First-principles data

| Crystal | Space group | Theory | Remark | Result |
|---|---|---|---|---|
| NaBaHgBi | F4̄3m, No. 216 | MACE-MPA-0 (machine-learned potential) | - | unit-cell volume (16 atoms) 549.0 Å³ |
| TlAsSe2 | P21/c | RPBE | it relaxed far from the starting structure | unit cell volume (Z = 16) 2652 Å³; volume per atom 41.43 Å³ |